First-principles data

According to PBEsol+DMFT, cubic Al4 Ti1 Y1 [F-43m, no. 216] (in the unit cell of YScAl$_4$) has a coefficient of the T-linear term in the electronic heat capacity of 7.218 mJ/(mol K²).
At the r²SCAN level, tetragonal As3 Cu1 Ni4 Y2 [P-4m2, no. 115] shows a convex hull distance ΔE$_{hull}$ of 34 meV per atom, a cohesive energy E$_c$ of 4.72 eV per atom, a DOS(E$_F$) of 0.49 per eV per atom, a bare electronic specific heat coefficient γ of 11.5 mJ/(mol K²) and a density of 7.58 g/cm3.
At the r2SCAN, harmonic level, hexagonal As1 Pd2 Te1 [P-6m2, no. 187] (element: Te) shows a band-edge frequency ratio f$_{upper}$/f$_{lower}$ of the first phononic bandgap calculated with r2SCAN (1 if no gap exists) of 1.06, a vibrational zero-point energy at the r²SCAN level of 20.5 meV per atom, a phonon entropy at 298 K calculated with r2SCAN of 175.2 J/(mol K), an average vibrational frequency of Te (r2SCAN) of 107 cm^-1 and a mean force constant of Te (r2SCAN) of 102 N/m.
At the r²SCAN level, orthorhombic In6 Ni3 Pr1 [Pmmn, no. 59] shows a convex hull distance ΔE$_{hull}$ of 9 meV per atom, a DOS(E$_F$) of 0.42 per eV per atom, a bare electronic specific heat coefficient γ of 9.8 mJ/(mol K²) and a density of 8.39 g/cm3.
According to r²SCAN, Mg3Cu4Ga4 [Immm] has a convex hull distance ΔE$_{hull}$ of 97 meV per atom, a cohesive energy E$_c$ of 3.03 eV per atom, a DOS(E$_F$) of 0.28 per eV per atom, a bare electronic specific heat coefficient γ of 7.3 mJ/(mol K²) and a density of 5.71 g/cm3.
At the r²SCAN level, Ir2AgB2 [I4/mmm] shows a convex hull distance ΔE$_{hull}$ of 102 meV per atom, a cohesive energy E$_c$ of 6.01 eV per atom, a DOS(E$_F$) of 0.25 per eV per atom, a bare electronic specific heat coefficient γ of 2.90 mJ/(mol K²), a density of 14.13 g/cm3 and a formation energy per atom including spin-orbit coupling of -0.094 eV per atom.
According to r²SCAN, Mn5Rh6Zn [Immm] has a convex hull distance ΔE$_{hull}$ of 2 meV per atom, a cohesive energy E$_c$ of 4.62 eV per atom, a DOS(E$_F$) of 0.68 per eV per atom, a bare electronic specific heat coefficient γ of 19.2 mJ/(mol K²) and a density of 9.59 g/cm3.
At the PBEsol+DMFT level, orthorhombic Fe1 La1 Rh1 Si2 [F222, no. 22] shows a coefficient of the T-linear term in the electronic heat capacity of 6.980 mJ/(mol K²).